Simulation summary

compound, space group, theory, bulk elastic modulus [GPa]
orthorhombic europium dibromide, "Pnnm, orthorhombic", DFT (r2SCAN), 18